Simulation summary

r2SCAN+rVV10 predicts that Ca2LaZn2Ge2 in R-3m has an energy per unit area required to peel a layer from the bulk of 63.6 meV/Å^2, an E_exfoliation of 140 meV per atom, an exfoliation energy from a more stable stacking of 64.1 meV/Å^2, a monolayer density of states at the Fermi level of 0.71 per eV per atom and a Φ_monolayer of 3.35 eV.

r2SCAN+rVV10 gives SbNS in P21/c a second-order elastic constant C46 of -7.8 GPa.

r2SCAN gives BaY2Ge3O10 in P2_1/m (at 600 kelvin) a lattice thermal conductivity (kL) of 1.8 W/(m·K), an isotopically pure lattice thermal conductivity of 1.8 W/(m·K), a lattice thermal conductivity including grain-boundary scattering (100 nm grains) of 1.6 W/(m·K), a lattice contribution to the thermal diffusivity of 0.67 mm²/s, a CV of 2.60 MJ/(m³ K) and a heat-capacity-weighted mean anharmonic linewidth relative to frequency (%) of 4.7.

r2SCAN gives Li2Mg2RuPdSn2 in P-4m2 a DOS at EF of 0.44 per eV per atom.

r2SCAN gives NaCo5S8 in C2/m a volume of 16 Å³ per atom.

HSEsol+SOC gives In4NAs2Sb in I-4 (remark: doubtful: the gap is so narrow that the bands may be crossed or inverted) a calculated electronic band gap of 0.1 eV.

r2SCAN+rVV10 and r2SCAN gives Ga2Te2Se in Cc (remark: signs depend on the cell's orientation) a piezoelectric stress coefficient e11 of 0.11 C m⁻², a piezoelectric stress coefficient e12 of 0.09 C m⁻², a piezoelectric stress coefficient e13 of 0.01 C m⁻², a piezoelectric stress coefficient e15 of 0.05 C m⁻², a piezoelectric stress coefficient e24 of 0.09 C m⁻² and a piezoelectric stress coefficient e26 of 0.00 C m⁻².

r2SCAN gives V2Ni6Ru in C2/m a formation enthalpy of -0.2 eV atom⁻¹.

r2SCAN shifted to the HSE06 gap predicts that AuScS2 in C2/c has a n (E ∥ b, λ = 589 nm) of 2.89, a refractive index (589 nm, 11° from c) of 2.98 and a refractive index n at 27° from [100] (λ = 589 nm) of 3.25.

r2SCAN gives Sc2RuPdC in P4/mmm an imaginary dielectric function ε2 (interband only) at 3 eV of 11 and an imaginary dielectric function ε2 (interband only) at 5 eV of 9.6.

r2SCAN+U predicts that Ba3Fe3TaSi2O14 in P321 has an effective density of states in the valence band at 300 K of 1.2e+20 per cm³, an energy separation to the next valence band of the same spin of 0.07 eV and an energy spacing ΔE between the α- and β-spin valence-band tops of 0.23 eV.

r2SCAN+rVV10 gives Eu3As2S8 in R-3c (at 300 kelvin) a median free path ℓ of the phonons that carry heat of 3.8 nm, a median group velocity vg of the heat carriers of 1.5 km s⁻¹ and a thermal-conductivity-weighted median phonon lifetime of 2.1 ps.